First-principles data

With GGA-PBEsol, we obtain for ordered Sn0.6Ge0.4 in Imma, No. 74 a cell volume V of 597.8 Å³, a number of atoms in the cell of 20 and a volume per atom of 29.89 Å³.

With GGA-PBEsol, we obtain for AlCuNi in Amm2, No. 38 a cell volume V of 164.5 Å³, a number of atoms in the cell of 12 and a volume per atom of 13.71 Å³.

With HSE, we obtain for AlCuS4Zn2 in Pc, No. 7 a cell volume V of 309.4 Å³ and a number of atoms in the cell of 16.

With GGA-PBEsol, we obtain for Sn4Sr in I4/mmm, No. 139 a cell volume V of 308.3 Å³ and a number of formula units Z of 2.

With r²SCAN+rVV10, we obtain for AgFrO in I4/mmm, No. 139 a cell volume V (Z = 8) of 655.2 Å³.

Calculations on LiBiTi2O6 in R3 with r²SCAN yield a cell volume V (hexagonal axes) of 343.5 Å³, a number of atoms in the cell of 30 and a volume per atom of 11.45 Å³.

Calculations on GdInIr in P-62m, No. 189 with r²SCAN+rVV10 yield a cell volume V (9 atoms) of 191.2 Å³.

With r²SCAN+U, we obtain for Cu2NiTaO6 in P1 a cell volume V of 103.5 Å³ and a number of formula units Z of 1.

Calculations on L21 AlFe2Mn with PET-OMat-S (machine-learned potential) (remark: not the ground state) yield a cell volume V of 183.5 Å³ and a number of atoms in the cell of 16.

With GGA-PBE, we obtain for FeMnNiPd in Ama2, No. 40 a cell volume V of 211.6 Å³ and a number of formula units Z of 4.

With GAM, we obtain for In5Sb3Se3 in Pmm2, No. 25 a cell volume V of 412.5 Å³ and a number of formula units Z of 1.

Calculations on InGa2P3 in Cmc21 with PW91 yield a cell volume V of 550.9 Å³, a number of formula units Z of 4 and a volume per atom of 22.95 Å³.

Calculations on Li3S8TiY3 in R-3m, No. 166 with r²SCAN yield a cell volume V (hexagonal axes, 45 atoms) of 938.7 Å³ and a volume per atom of 20.86 Å³.

With PET-OMat-S+D3(BJ) (machine-learned potential), we obtain for BrILa2O2 in P4mm, No. 99 a cell volume V of 141.0 Å³ and a number of formula units Z of 1.

With HSE, we obtain for anti-ThCr2Si2-type BiGd2O2 a cell volume V (Z = 2) of 209.2 Å³.

With r²SCAN, we obtain for InBrF2 in C2221 a cell volume V (16 atoms) of 295.4 Å³.

Calculations on CGa2Ni2Y in I4/mmm, No. 139 with GGA-PBE yield a cell volume V of 184.3 Å³, a number of formula units Z of 2 and a volume per atom of 15.36 Å³.

Calculations on Cl5Pb2Rb in P2_1/c, No. 14 with PBE0 yield a cell volume V of 944.6 Å³, a number of formula units Z of 4 and a volume per atom of 29.52 Å³.

With r²SCAN, we obtain for Cd2GeLi in F-43m, No. 216 a cell volume V (Z = 4) of 311.4 Å³.

Calculations on Au9Ca2Zn3 in C222, No. 21 with r²SCAN yield a cell volume V of 520.5 Å³ and a number of formula units Z of 2.

Calculations on GeSSe2 in Pna2_1, No. 33 with HSEsol yield a cell volume V (16 atoms) of 415.8 Å³ and a volume per atom of 25.99 Å³.

With GGA-PBE, we obtain for BiTaO2Se2 in Cmmm a cell volume V of 246.4 Å³, a number of formula units Z of 2 and a volume per atom of 20.54 Å³.

With HSE, we obtain for Ca8CoMn8Si7O32 in Cm a cell volume V (112 atoms) of 1427 Å³ and a volume per atom of 12.74 Å³.

With r²SCAN, we obtain for CNZr2 in R-3m, No. 166 a cell volume V (hexagonal axes) of 151.0 Å³ and a number of formula units Z of 3.